Q: What does r2SCAN+rVV10 give for CsKS (space group Pnma)?
A: The volume of the unit cell (Z = 4) is 407.8 Å³.

Q: What does DFT-PBE give for TbZn2 (space group Imma)?
A: The unit cell volume is 243.2 Å³ and the number of formula units Z is 4.

Q: What does DFT-PBE give for YGa$_2$N$_3$ (space group Cmcm)?
A: The volume of the conventional unit cell (Z = 4) is 283.6 Å³.

Task: estimate the DFT-PBEsol result for BaAsBr (space group Cc).
Answer: unit-cell volume 398.5 Å³ and number of formula units Z 4

Q: What does r2SCAN+rVV10 give for Si$_5$B$_{24}$ (space group P1)?
A: The unit cell volume is 283.0 Å³ and the number of formula units Z is 1.

Q: What does DFT-PBEsol give for Ca$_4$Cu$_8$SiGeAs$_6$ (space group I$\bar{4}$2m)?
A: The unit cell volume is 675.0 Å³ and the number of formula units Z is 2.

Q: What does DFT-r2SCAN give for calcite-type MgCO$_3$?
A: The unit cell volume (hexagonal axes) is 276.6 Å³, the number of formula units Z is 6 and the volume per atom is 9.220 Å³.

Task: estimate the MACE-MPA-0 (machine-learned potential) result for Zr3Ti3Ge2P (space group P-62m).
Answer: unit cell volume 157.5 Å³ and number of atoms in the cell 9

Q: What does DFT-PBE give for L10 NiFe (space group P4/mmm)?
A: The cell volume (Z = 1) is 22.71 Å³.

Q: What does DFT-PBEsol give for PdPt2CoNi (space group P4mm)?
A: The conventional cell volume (Z = 2) is 132.3 Å³.

Task: estimate the MACE-MPA-0 (machine-learned potential) result for FeCoNi (space group I4mm).
Answer: cell volume 67.69 Å³ and number of atoms in the cell 6

Q: What does DFT-PBEsol give for La2Ni2I (space group P-6m2)?
A: The unit cell volume is 124.5 Å³ and the number of formula units Z is 1.